First-principles data

Formula; Space group; Case; Theory; Remark; Result
tetragonal CuAs2O4; P4_2/mbc; -; RPBE; it relaxed far from the starting structure; "isotropic shear modulus 3.96 GPa; polycrystalline elastic modulus E 9.83 GPa; isotropic Poisson ratio ν 0.243; elastic stiffness coefficient c11 2.1 GPa; elastic stiffness coefficient c12 0.8 GPa; elastic stiffness coefficient c13 0.7 GPa"
monoclinic Zn2Sn2As3P; C2; -; r2SCAN and r2SCAN+rVV10; -; static εr 14.8
tetragonal Tl2GeS; I-42d; -; r²SCAN; -; "D_calc 7.021 g/cm³; mean nearest-neighbour distance 2.682 Å; unit-cell edge length a 6.168 Å; unit cell dimension c 12.77 Å; mean bond length between the Tl site and its 4 nearest neighbours 2.703 Å"
tetragonal Rb2TeI6; -; -; r2SCAN shifted to the HSE06 gap + SOC; -; "static refractive index n(0) 2.55; high-frequency dielectric constant 6.52; optical constant n at 589 nm 3.62; Δn(λ → ∞) 0.073; 589 nm birefringence 0.313; direct optical absorption onset E_onset at 1 μm⁻¹ 2.03 eV"
monoclinic Au6Ga2Sb; C2/m; -; r²SCAN; -; density of states at the Fermi level with spin-orbit coupling 0.32 per eV per atom
melt-quenched amorphous Se-Si (10 at.% Si, balance Se); -; -; r2SCAN+rVV10; a learned potential made the glass; "material density 3.963 g/cm³; elastic modulus (E) 12.036 GPa; average coordination number 2.200; average bond distance 2.336 Å; energy of formation ΔEf -0.060 eV/atom"
orthorhombic YAgSnSe3; Cmcm; -; r²SCAN; -; "principal component of the electric field gradient at the silver site 5.17 ×10²¹ V/m²; silver electric field gradient (EFG) asymmetry parameter 0.77; principal component of the electric field gradient at the yttrium site 4.10 ×10²¹ V/m²; yttrium electric field gradient (EFG) asymmetry parameter 0.07; principal component of the electric field gradient at the tin site 6.67 ×10²¹ V/m²; tin electric field gradient (EFG) asymmetry parameter 0.36"
tetragonal Cu2ZnGeTe4; I-42m; -; r2SCAN+rVV10; may be too low, without LO-TO splitting; ω_max 233 1/cm
tetragonal Sr2Pd4Ge3Sb; P-4m2; -; r²SCAN; -; "nearest-neighbour Pd–Ge distance 2.52 Å; nearest-neighbour Pd–Sb distance 2.67 Å; nearest-neighbour Sr–Pd distance 3.37 Å"
D022 VAl3; I4/mmm; -; r²SCAN; -; "modulus of rigidity 111 GPa; elastic modulus (E) 260 GPa"
tetragonal La2AgSn2; P4/mbm; -; r²SCAN; -; "interband contribution to ε2 at 0.5 eV 34; interband contribution to ε2 at 0.75 eV 21; interband contribution to ε2 at 1 eV 20; interband contribution to ε2 at 1.25 eV 17; interband contribution to ε2 at 1.5 eV 18; interband contribution to ε2 at 2 eV 18"
orthorhombic Ga(NH3)F3; Aem2; holes; r2SCAN + SOC; The holes are so heavy that they may hop rather than move in bands, which the calculation assumes; "Seebeck coefficient (1e+18 cm⁻³ doping, 300 K) 824 uV/K; Seebeck coefficient (1e+19 cm⁻³ doping, 300 K) 626 uV/K; Seebeck coefficient (1e+20 cm⁻³ doping, 300 K) 428 uV/K; Seebeck coefficient (1e+21 cm⁻³ doping, 300 K) 233 uV/K"